DFT results

| crystal | symmetry | method | remark | result |
|---|---|---|---|---|
| ordered Sn0.375Si0.375Ge0.25 | #1 | r2SCAN meta-GGA | - | unit-cell volume (8 atoms) 189.8 Å³ |
| CdZnTe2 | #156 | bond-order (force field) | - | conventional cell volume 122.8 Å³; number of formula units Z 1 |
| Ba2Cu2CoO2S2 | #139 | PET-OMat-S (machine-learned potential) | doubtful: it relaxed to a cell whose proportions differ from the given one's by over 8% | unit cell volume 319.2 Å³; number of atoms in the cell 18 |
| Ca2LaRuO6 | #148 | DFT (PBEsol) | not the ground state | volume of the unit cell (hexagonal axes, 30 atoms) 413.8 Å³ |
| AuAg | #166 | PET-OMAD-S (machine-learned potential) | - | unit cell volume (hexagonal axes) 100.5 Å³; number of formula units Z 3 |
| ilmenite NiTiO3 | #148 | PET-OMat-S (machine-learned potential) | not the ground state | cell volume V (hexagonal axes, Z = 6) 311.2 Å³ |
| Ti2GeSeS4 | #11 | HSE06 hybrid DFT | - | volume of the conventional unit cell 377.1 Å³; number of atoms in the cell 16 |
| NbVP | P-62m | MACE-MPA-0 (machine-learned potential) | - | cell volume V (9 atoms) 124.5 Å³ |
| La2ScGe2 | #71 | r2SCAN meta-GGA | - | unit cell volume 265.5 Å³; number of formula units Z 2; volume per atom 26.55 Å³ |
| Sn4ZnTe5 | #166 | PET-OMat-S (machine-learned potential) | - | unit cell volume (hexagonal axes) 927.4 Å³; number of formula units Z 3 |
| TaNbCN | #156 | MACE-MPA-0 (machine-learned potential) | - | unit cell volume 45.24 Å³; number of atoms in the cell 4; volume per atom 11.31 Å³ |
| Ag4SnBi | #123 | AM05 | - | unit-cell volume (Z = 1) 120.4 Å³ |
| TiGe3N4O2 | #1 | r2SCAN meta-GGA | - | unit cell volume 145.7 Å³; number of atoms in the cell 10; volume per atom 14.57 Å³ |
| KY(TeO3)2 | #62 | vdW-DF-cx | - | unit cell volume 682.0 Å³; number of formula units Z 4 |
| In2PN | #115 | DFT (PBEsol) | - | volume of the unit cell (4 atoms) 79.76 Å³ |
| TaCoPtAl | #216 | EAM (force field) | - | unit cell volume 244.8 Å³; number of atoms in the cell 16 |
| AuBiSn2 | #164 | WC | - | conventional cell volume 110.1 Å³; number of formula units Z 1 |
| CrPt2Pd | #123 | r2SCAN+rVV10 | - | unit cell volume 58.15 Å³; number of atoms in the cell 4; volume per atom 14.54 Å³ |
| In2AlAsSb2 | #156 | DFT (PBEsol) | - | cell volume V 183.2 Å³; number of formula units Z 1 |
| BaSrNCl | #160 | r2SCAN meta-GGA | - | unit cell volume (hexagonal axes, 12 atoms) 303.3 Å³ |
| La7Co2Sn3 | #65 | r2SCAN meta-GGA | - | cell volume (Z = 2) 710.2 Å³ |
| ordered Sn0.75Ge0.25Se | #6 | rVV10 | - | unit cell volume (8 atoms) 223.5 Å³; volume per atom 27.93 Å³ |
| Mn2HgGa | P4/mmm | r2SCAN meta-GGA | doubtful | cell volume V 67.52 Å³; number of formula units Z 1 |
| ordered Ba0.5Ca0.5F2 | #166 | PET-MAD-S 1.6 (machine-learned potential) | - | unit cell volume (hexagonal axes, 36 atoms) 598.5 Å³ |